Calculations on MgIn in I41/amd with DFT-r2SCAN yield an avg. Bader vol. (Mg) of 8.7 Å^3 and an avg. Bader vol. (In) of 37.3 Å^3. With DFT-r2SCAN, we obtain for Sc4Ir2Zn in R-3m an avg. Bader vol. (Sc) of 11.5 Å^3, an avg. Bader vol. (Ir) of 34.3 Å^3 and an avg. Bader vol. (Zn) of 18.2 Å^3. Calculations on K$_{3}$Sc$_{2}$InTe$_{6}$ in C2/m with r2SCAN+rVV10 yield an avg. Bader vol. (K) of 22.3 Å^3, an avg. Bader vol. (Sc) of 12.1 Å^3, an avg. Bader vol. (In) of 19.5 Å^3 and an avg. Bader vol. (Te) of 46.7 Å^3. With DFT-r2SCAN, we obtain for FeRh$_{4}$Ir in Pmmm an avg. Bader vol. (Fe) of 10.3 Å^3, an avg. Bader vol. (Rh) of 14.1 Å^3 and an avg. Bader vol. (Ir) of 15.1 Å^3.